Computed values

With PET-OMat-S (machine-learned potential), we obtain for BaPbTe2 (R-3m) a volume of the conventional unit cell (hexagonal axes, 12 atoms) of 480.0 Å³.

Calculations on HfSn3O6 (#123) with optB88-vdW yield a volume of the conventional unit cell of 140.8 Å³, a number of atoms in the cell of 10 and a volume per atom of 14.08 Å³.

With DFT (r2SCAN), we obtain for Ca2GaTcO6 (#14) a conventional cell volume (Z = 2) of 223.6 Å³.

Calculations on FeVO4-I with hybrid DFT (HSE06) yield a unit-cell volume of 466.6 Å³, a number of atoms in the cell of 36 and a volume per atom of 12.96 Å³.